Compound  Space group  Method  Remark  Result
CoF$_6$Nb  Pc, No. 7  r2SCAN+U  -  total spin moment 0.00 μB per formula unit
As$_2$CrSnSr  Pbcm, No. 57  r2SCAN+rVV10  -  total magnetic moment 0.00 μB per formula unit
NbPRu  Pnma, No. 62  DFT (r2SCAN)  -  total spin moment 0.00 μB/formula unit
Cl$_2$FTi  P4$_2$/mmc, No. 131  r2SCAN+rVV10  the magnetic order is undecided  total magnetic moment 0.00 μB/formula unit
B$_2$C$_2$Mg  Pnnm, No. 58  hybrid DFT (HSE06)  -  total spin moment 0.00 μB per formula unit
L12 Mn3Ir  Pm-3m  DFT (PBE)  -  magnetic moment per formula unit 1.47 μB
6H-perovskite Ba$_3$LaO$_9$Ru$_2$  -  DFT (r2SCAN)  -  net magnetic moment 0.00 μB/formula unit
AgO$_3$Ta  R$\bar{3}$c, No. 167  DFT (PBEsol)  -  net magnetic moment 0.00 μB/formula unit